Simulation summary

MnCo2CuC in P4/mmm / r²SCAN / net magnetic moment 7.07 μB per formula unit